## Ta4Nb4Ru (space group I4/mmm, #139)
DFT (r2SCAN) results
modulus of rigidity (G): 51.8 GPa
modulus of elasticity: 143 GPa
Poisson ratio: 0.38
density: 12.7 g/cm3
bulk modulus −V(∂P/∂V): 204 GPa
universal anisotropy index (5G_V/GR + KV/KR − 6): 0.44

## RuCuGa2 (space group Fm-3m, #225)
DFT (PBEsol) results
B0: 176 GPa

## Ni3Al (space group I4/mmm, #139)
DFT (r2SCAN) results
B0: 201 GPa
experiment: Ni3Al (L1_2, Pm-3m): bulk modulus 179.3 GPa

## Ti2RhPt (space group C2/m, #12)
DFT (r2SCAN) results
ρλ along the worst axis: 10.3 ×10⁻¹⁶ Ω m²

## VCuAl (space group P4/nmm)
rSCAN results
near-Fermi-level density of states (DOS, window half-width ≈ 0.2 eV): 0.501 states/eV per atom

## CaLaFeCrO6 (space group Pc, #7)
r2SCAN+U results
elastic tensor component C46: 0.8 GPa

## K5CuO2Te (space group P4/mmm)
DFT (PBEsol) results
frequency of the lowest Γ-point optical mode (negative values denote imaginary frequencies): 69.12 cm⁻¹

## VAl14 (space group P42/mnm, #136)
DFT (r2SCAN) results
unscreened Drude ħω_p: 4.46 eV
lowest bare plasma energy over all polarisations: 3.98 eV
lowest-energy plasmon: 16.33 eV
localized surface plasmon resonance quality factor −ε1/ε2 at 633 nm: 0.60
αs (opaque sample): 21 %
visible transmittance T_vis at a film thickness of 10 nm: 6 %